First-principles data

With r2SCAN+rVV10, we obtain for Im-3m Li(110) on P63mc AlN(11-20), fit 2 (remark: this method failed a lab check: work of separation) an interfacial work of separation of 1.51 J m⁻².
Calculations on AlF3 (0001) (R-3c) with a Nb4AlC3 (0001) (P6_3/mmc) overlayer with r2SCAN+rVV10 (remark: this method failed a lab check: work of separation) yield an interfacial work of separation of 2.03 J m⁻².
With r2SCAN+rVV10, we obtain for PtGe2 (101) (Pnnm) with a Pt (100) (Fm-3m) overlayer an interfacial work of separation of 3.68 J m⁻² and a smallest cross-interface atomic separation of 2.37 angstrom.
With r2SCAN+rVV10, we obtain for IrGe4 (10-11) (P3_121) with a Hf3Al3C5 (0001) (P6_3/mmc) overlayer an interfacial work of separation of 2.25 J m⁻², a smallest cross-interface atomic separation of 2.44 angstrom and a Φ(Hf3Al3C5) − Φ(IrGe4) of -1.75 eV.
With r2SCAN+rVV10, we obtain for NbPd3 (001) (I4/mmm) with a LaCd (100) (Pm-3m) overlayer an interfacial work of separation of 3.33 J m⁻², a smallest cross-interface atomic separation of 2.95 angstrom and a Φ(LaCd) − Φ(NbPd3) of -1.46 eV.
With r2SCAN+rVV10, we obtain for CaCO3 (0001) (R-3c) with a Sb (0001) (R-3m) overlayer (remark: this method failed a lab check: work of separation) an interfacial work of separation of 0.222 J m⁻².
Calculations on Ba3W2O9 (01-12) (R-3c) with a CsAu (110) (Pm-3m) overlayer with r2SCAN+rVV10 yield an interfacial work of separation of 0.521 J m⁻², a smallest cross-interface atomic separation of 2.83 angstrom and an interfacial dipole of -0.498 eV.
With r2SCAN+rVV10, we obtain for ZnO (11-20) (P6_3mc) with a NaAlF4 (010) (Cmcm) overlayer an interfacial work of separation of 0.46 J m⁻², a smallest cross-interface atomic separation of 2.26 angstrom and an interfacial dipole of -1.00 eV.
With r2SCAN+rVV10, we obtain for CaGeN2 (110) (I-42d) with a TiO2 (100) (P4_2/mnm) overlayer an interfacial work of separation of 1.55 J m⁻², a smallest cross-interface atomic separation of 1.81 angstrom and an interfacial dipole of 1.22 eV.
With r2SCAN+rVV10, we obtain for P63/mmc Sr(0001) on Pm-3m ScAl3(111) an interfacial work of separation of 1.54 J m⁻², a smallest cross-interface atomic separation of 3.13 angstrom and a Φ(Sr) − Φ(ScAl3) of -1.65 eV.
With r2SCAN+rVV10, we obtain for Rh (100) (Fm-3m) with a ThP (100) (Fm-3m) overlayer an interfacial work of separation of 4.06 J m⁻², a smallest cross-interface atomic separation of 2.45 angstrom and a Φ(ThP) − Φ(Rh) of -2.30 eV.
With r2SCAN+rVV10, we obtain for YTaO4 (001) (P2/c) with a HfZrO4 (10-2) (P2_1) [ferroelectric hafnia (210)] overlayer an interfacial work of separation of 1.87 J m⁻², a smallest cross-interface atomic separation of 2.11 angstrom and an interfacial dipole of 0.137 eV.
With r2SCAN+rVV10, we obtain for Al2O3 (0001) (R-3c) with a PdCoO2 (01-15) (R-3m) overlayer, lattice match 2 (remark: this method failed a lab check: work of separation) an interfacial work of separation of 1.51 J m⁻².
With r2SCAN+rVV10, we obtain for Ba2SnO4 (001) (I4/mmm) with a FeAl3Si2 (001) (Pbcn) overlayer (remark: this method failed a lab check: work of separation) an interfacial work of separation of 2.00 J m⁻².
With r2SCAN+rVV10, we obtain for ZrO2 (001) (P4_2/nmc) with a BAs (110) (F-43m) overlayer an interfacial work of separation of 1.28 J m⁻², a smallest cross-interface atomic separation of 1.44 angstrom and an interfacial dipole of 1.04 eV.
With r2SCAN+rVV10, we obtain for Pm-3n Cr3Si(111) on P63mc AlN(0001)A (remark: this method failed a lab check: work of separation) an interfacial work of separation of 4.11 J m⁻².